[HSE06] orthorhombic Pd4Ni2Pt3 (Fmm2): net magnetic moment μ = 0.55 μB per atom